DFT results

Task: estimate the r²SCAN+rVV10 result for Rb₄TlBr₆ (P4/mnc, no. 128).
Answer: field gradient Vzz (Rb) -1.82 ×10²¹ V/m², field gradient's asymmetry (Rb) 0.27, quadrupole coupling size (Rb) 5.87 MHz, highest NQR line (Rb) 2.97 MHz, field gradient Vzz (Tl) -21.8 ×10²¹ V/m² and field gradient's asymmetry (Tl) 0.00

In the lab, ZnSiP2 (I-42d) shows a smallest direct gap of 2.96 eV (298 K).
Q: What does mBJ give for zinc silicon phosphide (ZnSiP₂) (Aem2, no. 39)?
A: The calculated smallest direct gap is 0.824 eV.

In experiments on VOF (rutile, P42/mnm), the density is 4.46 g/cm³ (directly observed density).
Task: estimate the r²SCAN+U result for vanadium(III) oxyfluoride (VOF) (Pnma, no. 62).
Answer: density 4.80 g/cm³

Task: estimate the GW (G0W0 from r²SCAN) result for KTbGeS4 (P21) (remark: 4f levels left out).
Answer: calculated band gap 4.20 eV

Task: estimate the r2SCAN result for Fe₃NiAs₈ (P2/m, no. 10).
Answer: resistivity times mean free path along worst axis 160 ×10⁻¹⁶ Ω m² and spin polarisation of current 25 %

Q: What does PBEsol give for Cr₂Ir (Fd-3m, no. 227) ((001)-plane biaxial strain: -0.5%)?
A: The calculated band gap is 0.00 eV.

Q: What does r2SCAN give for TiRh₂ (Cmmm, no. 65)?
A: The shear modulus is 96 GPa and the Young's modulus is 254 GPa.

Q: What does r²SCAN+rVV10 give for R-3m CdCN2(01-12) on I-42m Zr3GeO8(001)?
A: The work of separation is 0.941 J/m², the shortest distance across is 2.17 Å and the interface dipole is -0.985 eV.

Q: What does r2SCAN give for the (110) surface of CuGaSiSe4 (I-4) (ending in SiSe2 over CuGaSe2, from the bulk band edges)?
A: The surface ionization energy is 5.76 eV.

Task: estimate the r2SCAN result for corundum-type Mg₄Ta₂O₉.
Answer: band edge's slope at 300 K (valence edge at a fixed lattice) 0.52 meV/K, band edge's zero point shift (valence edge at a fixed lattice) 396 meV and band edge's shift at 300 K (valence edge at a fixed lattice) 474 meV

Q: What does r²SCAN+U give for Ba₂W₃O₁₀ (C2/m, no. 12)?
A: The volume is 13.6 Å³/atom.

Task: estimate the HSE06 result for the (11-20) face of Mn₂SnF₆ (P-31m, no. 162) (film thickness 11.1 Å).
Answer: surface electron affinity 2.03 eV

Q: What does r²SCAN+rVV10 give for HgCdS2 (I-42d) (remark: without LO-TO splitting)?
A: The highest zone-center phonon frequency is 289 cm-1.

Q: What does r2SCAN give for BaMgB₂O₅ (C2, no. 5)?
A: The mean electron effective mass is 0.54 m_e.

Q: What does r2SCAN give for SrPt8P2 (C2/m)?
A: The elastic constant (C11) is 251 GPa, the elastic constant (C12) is 154 GPa, the elastic constant (C13) is 167 GPa, the elastic constant (C22) is 252 GPa, the elastic constant (C23) is 147 GPa and the elastic constant (C33) is 275 GPa.

Q: What does r²SCAN+rVV10 give for a P6₃/mmc Ti₂AlN(0001)/Pm-3m RbCaF₃(110) junction?
A: The shortest distance across is 2.12 Å and the interface dipole is 2.40 eV.

Q: What does r2SCAN give for Zr2CoPdZn (P21/m)?
A: The elastic constant (C11) is 146 GPa, the elastic constant (C12) is 123 GPa, the elastic constant (C13) is 98.6 GPa, the elastic constant (C22) is 164 GPa, the elastic constant (C23) is 106 GPa and the elastic constant (C33) is 193 GPa.

Q: What does r2SCAN give for Y₂Zn₁₆Ga (R3m, no. 160)?
A: The volume is 15.5 Å³/atom.

Q: What does HSE06 give for the point defect Ce_Zr in a-O₆₆.₆₇Zr₃₃.₃₃ (average over sites) (remark: this method failed its lab check; a learned potential made the glass)?
A: The transition level above valence band (0/-1) is 3.05 eV and the transition level below conduction band (0/-1) is 2.16 eV.

Q: What does r2SCAN give for AgMn₃Cr₈S₁₆ (R3m, no. 160)?
A: The bulk modulus is 90 GPa.

Q: What does r²SCAN + spin-orbit coupling give for free carriers (electrons) in niobium dioxyfluoride (NbO₂F) (Ima2, no. 46)?
A: The Seebeck coefficient at 600 K (doping 1e+18 per cm³) is -663 μV/K, the Seebeck coefficient at 600 K (doping 1e+19 per cm³) is -464 μV/K, the Seebeck coefficient at 600 K (doping 1e+20 per cm³) is -266 μV/K and the Seebeck coefficient at 600 K (doping 1e+21 per cm³) is -81 μV/K.

Q: What does r2SCAN give for Hf4Mo3 (C2/m)?
A: The density is 12.65 g/cm³, the mean distance to the nearest neighbour is 2.782 Å, the lattice constant a is 10.12 Å, the lattice constant b is 4.714 Å, the lattice constant c is 5.558 Å and the β of the conventional cell is 96.85 °.

Task: estimate the r²SCAN with HSE06 band edges result for the point defect Va_Mg in magnesium metasilicate perovskite (at the chemical potential limit most favorable to the defect) (remark: further charges may be stable).
Answer: formation energy with Fermi level at valence band top (charge +4) 1.20 eV, formation energy with Fermi level at valence band top (charge +3) 0.73 eV, formation energy with Fermi level at valence band top (charge +2) 1.20 eV, formation energy with Fermi level at valence band top (charge -1) 4.64 eV and formation energy with Fermi level at valence band top (charge -2) 6.78 eV

Q: What does PBEsol give for a two-dimensional (2D) nanosheet of C₃NH₅Cl?
A: The ionization energy is 6.74 eV.